diamond cubic Si, substitutional S neighboring substitutional Au
functional: DFT-HSE06
total magnetic moment in charge state 0: 1 Bohr magnetons
total magnetic moment in charge state -1: 0 Bohr magnetons